| Formula | Space group | Theory | Result |
|---|---|---|---|
| PaPb$_2$Ba$_3$O$_9$ | P-3m1, no. 164 | r2SCAN | N(E$_F$) with SOC 0.13 per eV per atom |
| Al$_3$PdHf$_3$Si$_2$ | P-62m, no. 189 | r2SCAN | N(E$_F$) with SOC 0.54 per eV per atom |
| PtRh | C2/m, no. 12 | r2SCAN | N(E$_F$) with SOC 1.57 per eV per atom; cohesive energy E$_c$ including the spin-orbit interaction 5.23 eV atom⁻¹ |
| PtNbTa$_3$ | P2$_1$/m, no. 11 | r2SCAN | N(E$_F$) with SOC 0.64 per eV per atom; cohesive energy E$_c$ including the spin-orbit interaction 7.13 eV atom⁻¹ |
| Ca2Pt2AlSn3 | Cm | r2SCAN | N(E$_F$) with SOC 0.25 per eV per atom |
| PtBiSe | P3m1, no. 156 | r2SCAN | N(E$_F$) with SOC 0.49 per eV per atom |
| PtSrAs | P6$_3$/mmc, no. 194 | r2SCAN | N(E$_F$) with SOC 0.64 per eV per atom |
| Nb$_2$TiHfC$_4$ | P2/m, no. 10 | r2SCAN | N(E$_F$) with SOC 0.31 per eV per atom; cohesive energy E$_c$ including the spin-orbit interaction 7.57 eV atom⁻¹ |
| Sc$_3$Y$_2$Sb$_2$ | C2/m, no. 12 | r2SCAN+rVV10 | N(E$_F$) with SOC 0.58 per eV per atom |
| SnCu$_4$S$_4$ | Pnma, no. 62 | r2SCAN | N(E$_F$) with SOC 0.006 per eV per atom |
| Pt$_3$RhY$_4$ | Pmm2, no. 25 | r2SCAN | N(E$_F$) with SOC 0.68 per eV per atom; cohesive energy E$_c$ including the spin-orbit interaction 5.81 eV atom⁻¹ |
| La$_2$Li$_2$Sb$_2$O | I4/mmm, no. 139 | r2SCAN | N(E$_F$) with SOC 0.009 per eV per atom |